First-principles data

- monoclinic gallium oxide (P2₁): r²SCAN volume of the unit cell 205.2 Å³, number of atoms in the cell 20
- HfSiO4 (F-43m): PBEsol+U volume of the conventional unit cell 547.7 Å³, number of formula units Z 4, volume per atom 22.82 Å³
- rhombohedral Hf₂CSi (R3̄m): GGA-PBE unit-cell volume (hexagonal axes, 12 atoms) 187.5 Å³
- tetragonal Co₂IrPd₅Pt₂ (P4/mmm): r²SCAN conventional cell volume (10 atoms) 142.7 Å³
- hexagonal TmMn₆Ga₂Sn₄ (P6/mmm): r²SCAN unit cell volume (13 atoms) 234.0 Å³
- orthorhombic Ca₂CdPSb (Cmc2₁): r²SCAN unit cell volume 541.7 Å³, number of formula units Z 4
- orthorhombic ScAgHfTe₄ (Imma): r²SCAN volume of the unit cell 868.1 Å³, number of formula units Z 4
- monoclinic Al₂In₂P₂AsSb (Pm): revTPSS unit cell volume 206.3 Å³, number of atoms in the cell 8
- rhombohedral CuBeSi₃ (R3m): r²SCAN unit cell volume (hexagonal axes) 1408 Å³, number of atoms in the cell 90, volume per atom 15.65 Å³
- hexagonal HfCu₂ (P6/mmm): MACE-MPA-0 (machine-learned potential) conventional cell volume (3 atoms) 46.00 Å³
- cubic MgRh₂Si (Fm3̄m): PET-OMat-S (machine-learned potential) volume of the unit cell 216.3 Å³, number of atoms in the cell 16, volume per atom 13.52 Å³
- orthorhombic AgGaSeTe (I2₁2₁2₁): LDA unit cell volume (Z = 4) 416.9 Å³
- orthorhombic Mg₈RhIr₂ (Immm): r²SCAN cell volume V (Z = 2) 385.0 Å³, volume per atom 17.50 Å³
- In4BAs5 (R3m): GGA-PBEsol unit cell volume (hexagonal axes, Z = 3) 759.0 Å³
- MgCdAgInS4 (Cm): PET-MAD-S 1.6 (machine-learned potential) unit cell volume 388.3 Å³, number of formula units Z 2, volume per atom 24.27 Å³
- rhombohedral bismuth arsenide (R3m): r²SCAN cell volume V (hexagonal axes, 6 atoms) 172.0 Å³
- tetragonal HfTiZn₆ (P4/mmm): r²SCAN volume of the unit cell 122.4 Å³, number of formula units Z 1
- hexagonal LaAg₃Si₂ (P6/mmm): GGA-PBEsol cell volume V (6 atoms) 114.2 Å³, volume per atom 19.03 Å³
- triclinic vanadium pentoxide (P1̄): PET-OMAD-S (machine-learned potential) cell volume V 89.68 Å³, number of formula units Z 1, volume per atom 12.81 Å³
- tetragonal In₃GaSb₄ (P4̄m2): r²SCAN conventional cell volume 269.0 Å³, number of atoms in the cell 8, volume per atom 33.62 Å³
- ZrB12 (Fm-3m): HISS unit cell volume (52 atoms) 395.3 Å³, volume per atom 7.603 Å³
- rhombohedral Ba₂TlNbO₆ (R3̄): HSE volume of the conventional unit cell (hexagonal axes) 443.6 Å³, number of formula units Z 3
- K2Cd(SeO3)2 (R-3m): r²SCAN volume of the conventional unit cell (hexagonal axes, Z = 3) 532.0 Å³
- tetragonal MoW₃ (P4/mmm): r2SCAN+rVV10 unit-cell volume 63.28 Å³, number of formula units Z 1
- rhombohedral LaFe₂Si (R3̄m): HSE (remark: doubtful) cell volume (hexagonal axes) 239.2 Å³, number of atoms in the cell 12
- tetragonal TaMo (I4/mmm): GGA-PBEsol cell volume (Z = 8) 261.6 Å³
- trigonal TlScHf₂S₆ (P3̄1m): r²SCAN unit cell volume (10 atoms) 275.1 Å³
- cubic HfAu₂Sn (Fm3̄m): MS2 cell volume V (16 atoms) 308.2 Å³
- InAl4Sb3As2 (R3m): r²SCAN volume of the conventional unit cell (hexagonal axes) 837.1 Å³, number of atoms in the cell 30, volume per atom 27.90 Å³
- rhombohedral ZnAlPSe (R3m): GGA-PBEsol conventional cell volume (hexagonal axes) 255.2 Å³, number of formula units Z 3
- β-PdCu: PBEsol+SOC cell volume V (Z = 1) 25.99 Å³
- monoclinic Pb₅S₂Se₃ (C2/m): r²SCAN unit cell volume 566.3 Å³, number of atoms in the cell 20